Calculated properties

r²SCAN+rVV10 predicts that molybdenum sulfide selenide (MoSeS) [P3̄m1] has a phonon entropy Sph(50 K) of 4.8 J/(mol K), a phonon entropy Sph(100 K) of 18.6 J/(mol K), a phonon entropy Sph(200 K) of 49.5 J/(mol K), a phonon entropy Sph(298 K) of 74.1 J/(mol K), a phonon entropy Sph(600 K) of 122.7 J/(mol K) and a phonon entropy Sph(1000 K) of 160.2 J/(mol K). r2SCAN meta-GGA predicts that Ba₄AlSbO₈ [Cmmm] has a phonon entropy Sph(50 K) of 28 J/(mol K), a phonon entropy Sph(100 K) of 95 J/(mol K), a phonon entropy Sph(200 K) of 230 J/(mol K), a phonon entropy Sph(298 K) of 336 J/(mol K), a phonon entropy Sph(600 K) of 556 J/(mol K) and a phonon entropy Sph(1000 K) of 728 J/(mol K). r2SCAN meta-GGA gives Pd₃TlH [Pm3̄m] a phonon entropy Sph(50 K) of 24.5 J/(mol K), a phonon entropy Sph(100 K) of 70.0 J/(mol K), a phonon entropy Sph(200 K) of 136.5 J/(mol K), a phonon entropy Sph(298 K) of 180.5 J/(mol K), a phonon entropy Sph(600 K) of 264.0 J/(mol K) and a phonon entropy Sph(1000 K) of 327.0 J/(mol K). r²SCAN+rVV10 gives Th₃Bi₄ [I4̄3d] a phonon entropy Sph(50 K) of 66.5 J/(mol K), a phonon entropy Sph(100 K) of 158.9 J/(mol K), a phonon entropy Sph(200 K) of 271.6 J/(mol K), a phonon entropy Sph(298 K) of 339.5 J/(mol K), a phonon entropy Sph(600 K) of 460.6 J/(mol K) and a phonon entropy Sph(1000 K) of 549.5 J/(mol K). r²SCAN+rVV10 gives GaS [P-6m2] a phonon entropy Sph(50 K) of 6.0 J/(mol K), a phonon entropy Sph(100 K) of 18.2 J/(mol K), a phonon entropy Sph(200 K) of 40.6 J/(mol K), a phonon entropy Sph(298 K) of 57.4 J/(mol K), a phonon entropy Sph(600 K) of 90.2 J/(mol K) and a phonon entropy Sph(1000 K) of 115.2 J/(mol K). Measurements on GaS (P63/mmc) find a standard entropy of 13.8 cal/(mol K) (298 K). r²SCAN+U predicts that VB₂O₄ [C2/c] has a phonon entropy Sph(50 K) of 0.7 J/(mol K), a phonon entropy Sph(100 K) of 7.7 J/(mol K), a phonon entropy Sph(200 K) of 33.6 J/(mol K), a phonon entropy Sph(298 K) of 64.4 J/(mol K), a phonon entropy Sph(600 K) of 147.7 J/(mol K) and a phonon entropy Sph(1000 K) of 226.1 J/(mol K). r2SCAN meta-GGA predicts that CuIn₃P₂S₂ [P4̄m2] has a phonon entropy Sph(50 K) of 37.6 J/(mol K), a phonon entropy Sph(100 K) of 96.8 J/(mol K), a phonon entropy Sph(200 K) of 193.6 J/(mol K), a phonon entropy Sph(298 K) of 263.2 J/(mol K), a phonon entropy Sph(600 K) of 396.0 J/(mol K) and a phonon entropy Sph(1000 K) of 496.0 J/(mol K). r2SCAN meta-GGA predicts that SrWON2 [Pca21] has a phonon entropy Sph(50 K) of 8.5 J/(mol K), a phonon entropy Sph(100 K) of 30.5 J/(mol K), a phonon entropy Sph(200 K) of 74.0 J/(mol K), a phonon entropy Sph(298 K) of 109.0 J/(mol K), a phonon entropy Sph(600 K) of 183.5 J/(mol K) and a phonon entropy Sph(1000 K) of 243.5 J/(mol K). r²SCAN+rVV10 predicts that 1T-hafnium ditelluride (HfTe2) [P3̄m1] has a phonon entropy Sph(50 K) of 22.2 J/(mol K), a phonon entropy Sph(100 K) of 57.3 J/(mol K), a phonon entropy Sph(200 K) of 103.8 J/(mol K), a phonon entropy Sph(298 K) of 132.6 J/(mol K), a phonon entropy Sph(600 K) of 184.2 J/(mol K) and a phonon entropy Sph(1000 K) of 222.3 J/(mol K). r2SCAN meta-GGA predicts that K₅ScO₄ [Pmmn] has a phonon entropy Sph(50 K) of 30 J/(mol K), a phonon entropy Sph(100 K) of 96 J/(mol K), a phonon entropy Sph(200 K) of 211 J/(mol K), a phonon entropy Sph(298 K) of 295 J/(mol K), a phonon entropy Sph(600 K) of 458 J/(mol K) and a phonon entropy Sph(1000 K) of 583 J/(mol K). r2SCAN meta-GGA predicts that lithium hexafluorostannate (Li2SnF6) [P4₂/mnm] has a phonon entropy Sph(50 K) of 12.6 J/(mol K), a phonon entropy Sph(100 K) of 49.5 J/(mol K), a phonon entropy Sph(200 K) of 130.5 J/(mol K), a phonon entropy Sph(298 K) of 198.0 J/(mol K), a phonon entropy Sph(600 K) of 338.4 J/(mol K) and a phonon entropy Sph(1000 K) of 449.1 J/(mol K). r2SCAN meta-GGA predicts that CaB₂C₆ [Fmm2] has a phonon entropy Sph(50 K) of 5.4 J/(mol K), a phonon entropy Sph(100 K) of 18.9 J/(mol K), a phonon entropy Sph(200 K) of 50.4 J/(mol K), a phonon entropy Sph(298 K) of 82.8 J/(mol K), a phonon entropy Sph(600 K) of 175.5 J/(mol K) and a phonon entropy Sph(1000 K) of 269.1 J/(mol K). r2SCAN meta-GGA predicts that PbAl2O4 [Ama2] has a phonon entropy Sph(50 K) of 16.8 J/(mol K), a phonon entropy Sph(100 K) of 44.8 J/(mol K), a phonon entropy Sph(200 K) of 95.9 J/(mol K), a phonon entropy Sph(298 K) of 140.0 J/(mol K), a phonon entropy Sph(600 K) of 239.4 J/(mol K) and a phonon entropy Sph(1000 K) of 322.7 J/(mol K). r²SCAN+rVV10 gives Ba₂MnS₃ [Pnma] a phonon entropy Sph(50 K) of 25.2 J/(mol K), a phonon entropy Sph(100 K) of 75.0 J/(mol K), a phonon entropy Sph(200 K) of 156.0 J/(mol K), a phonon entropy Sph(298 K) of 210.6 J/(mol K), a phonon entropy Sph(600 K) of 311.4 J/(mol K) and a phonon entropy Sph(1000 K) of 387.6 J/(mol K). r2SCAN meta-GGA gives CsK2PdF5 [P4/mbm] a phonon entropy Sph(50 K) of 41.4 J/(mol K), a phonon entropy Sph(100 K) of 115.2 J/(mol K), a phonon entropy Sph(200 K) of 228.6 J/(mol K), a phonon entropy Sph(298 K) of 306.9 J/(mol K), a phonon entropy Sph(600 K) of 455.4 J/(mol K) and a phonon entropy Sph(1000 K) of 567.9 J/(mol K). r2SCAN meta-GGA gives YCo(CN)6 [P63/mmc] a phonon entropy Sph(50 K) of 25 J/(mol K), a phonon entropy Sph(100 K) of 80 J/(mol K), a phonon entropy Sph(200 K) of 185 J/(mol K), a phonon entropy Sph(298 K) of 272 J/(mol K), a phonon entropy Sph(600 K) of 458 J/(mol K) and a phonon entropy Sph(1000 K) of 612 J/(mol K).